Calculations on AlFeMn2 (space group No. 123) (cell parameters taken from Mn2FeGa) with HISS (remark: doubtful: it relaxed to a cell whose proportions differ from the given one's by over 8%) yield a wavenumber of the lowest-lying optical phonon at the Brillouin zone centre (negative if imaginary) of 180.7 cm^-1. With r2SCAN, we obtain for PrPt (space group No. 63) a reflectivity at 450 nm of 50 %, a reflectivity at 550 nm of 46 %, a reflectivity at 633 nm of 43 % and a reflectivity at 650 nm of 41 %.